{"formula": "monoclinic MoTcGe₂Si₂", "sg": "P2₁/c, No. 14", "xc": "DFT (r2SCAN)", "volume of the conventional unit cell (Z = 4) [Å³]": 351.1, "volume per atom [Å³]": 14.63}